{"formula": "LiGeCl3", "sg": "No. 148", "case": "gap: HSE06, wavelength: 589, thickness: 500", "xc": "an independent-particle absorption spectrum (r2SCAN, shifted to HSE06's gap)", "theoretical offset of the absorption edge above Eg [eV]": 0.31, "polarization anisotropy of the absorption onset [eV]": 0.03, "α(589 nm) [per μm]": 0.00, "theoretical maximum solar cell efficiency for a film 500 nm thick [%]": 0.0, "refractive index at 589 nm": 1.84, "optical birefringence at 589 nm": 0.029}
{"formula": "cesium iodate", "sg": "No. 160", "case": "gap: HSE06, wavelength: 589, thickness: 500", "xc": "an independent-particle absorption spectrum (r2SCAN+rVV10, shifted to HSE06's gap)", "theoretical offset of the absorption edge above Eg [eV]": 0.01, "refractive index at 589 nm": 1.94, "optical birefringence at 589 nm": 0.192}
{"formula": "LiCa2NS", "sg": "No. 123", "case": "gap: own, wavelength: 589, thickness: 500", "xc": "r2SCAN meta-GGA", "theoretical offset of the absorption edge above Eg [eV]": 0.18, "theoretical Kane parameter Ep for the transition across the lowest direct bandgap [eV]": 1.00, "refractive index at 589 nm": 2.51, "optical birefringence at 589 nm": 0.207}
{"formula": "Ca5Ti2As6", "sg": "Pbam", "case": "gap: own, wavelength: 589, thickness: 500", "xc": "r2SCAN meta-GGA", "theoretical offset of the absorption edge above Eg [eV]": 0.15, "theoretical Kane parameter Ep for the transition across the lowest direct bandgap [eV]": 0.00, "refractive index at 589 nm": 3.85, "optical birefringence at 589 nm": 1.166}
{"formula": "MoNICl2", "sg": "P-1", "case": "gap: HSE06, wavelength: 589, thickness: 500", "xc": "an independent-particle absorption spectrum (r2SCAN+D4, shifted to HSE06's gap)", "theoretical offset of the absorption edge above Eg [eV]": 0.00, "polarization anisotropy of the absorption onset [eV]": 0.13, "α(589 nm) [per μm]": 27.07, "theoretical maximum solar cell efficiency for a film 500 nm thick [%]": 31.5, "refractive index at 589 nm": 2.14, "optical birefringence at 589 nm": 1.458}
{"formula": "Cs2ScInBr6", "sg": "No. 225", "case": "gap: G0W0, wavelength: 589, thickness: 500", "xc": "an independent-particle absorption spectrum (r2SCAN+rVV10, shifted to G0W0's gap)", "theoretical offset of the absorption edge above Eg [eV]": 0.13, "refractive index at 589 nm": 1.89, "optical birefringence at 589 nm": 0.000}
{"formula": "Cs2P3", "sg": "Fmmm", "case": "gap: HSE06, wavelength: 589, thickness: 500", "xc": "an independent-particle absorption spectrum (r2SCAN, shifted to HSE06's gap)", "theoretical offset of the absorption edge above Eg [eV]": 0.43, "refractive index at 589 nm": 3.36, "optical birefringence at 589 nm": 2.388}
{"formula": "CsBiHgSe3", "sg": "No. 63", "case": "gap: own, wavelength: 2000, thickness: 500", "xc": "r2SCAN+rVV10", "theoretical offset of the absorption edge above Eg [eV]": 0.16, "theoretical Kane parameter Ep for the transition across the lowest direct bandgap [eV]": 1.53, "polarization anisotropy of the absorption onset [eV]": 0.62, "α(2000 nm) [per μm]": 0.00, "theoretical maximum solar cell efficiency for a film 500 nm thick [%]": 27.0, "refractive index at 2000 nm": 3.12}
{"formula": "TiMoB2O8", "sg": "No. 119", "case": "gap: HSE06, wavelength: 589, thickness: 500", "xc": "an independent-particle absorption spectrum (r2SCAN, shifted to HSE06's gap)", "theoretical offset of the absorption edge above Eg [eV]": 0.14, "refractive index at 589 nm": 2.64, "optical birefringence at 589 nm": 0.035}
{"formula": "Tc5ZnGa3Si6", "sg": "No. 1", "case": "gap: G0W0, wavelength: 589, thickness: 500", "xc": "an independent-particle absorption spectrum (r2SCAN, shifted to G0W0's gap)", "theoretical offset of the absorption edge above Eg [eV]": 0.19, "refractive index at 589 nm": 4.85, "optical birefringence at 589 nm": 0.321}
{"formula": "rock-salt lithium chloride", "case": "gap: G0W0, wavelength: 157, thickness: 500", "xc": "an independent-particle absorption spectrum (r2SCAN, shifted to G0W0's gap)", "theoretical offset of the absorption edge above Eg [eV]": 0.00, "polarization anisotropy of the absorption onset [eV]": 0.00, "α(157 nm) [per μm]": 0.00, "theoretical maximum solar cell efficiency for a film 500 nm thick [%]": 0.0, "Abbe value": 71.2}
{"formula": "Ba2LuNbO6", "sg": "No. 12", "case": "gap: HSE06, wavelength: 589, thickness: 500", "xc": "an independent-particle absorption spectrum (r2SCAN, shifted to HSE06's gap)", "theoretical offset of the absorption edge above Eg [eV]": 0.00, "polarization anisotropy of the absorption onset [eV]": 0.00, "α(589 nm) [per μm]": 0.00, "theoretical maximum solar cell efficiency for a film 500 nm thick [%]": 0.0, "refractive index at 589 nm": 2.12, "optical birefringence at 589 nm": 0.001}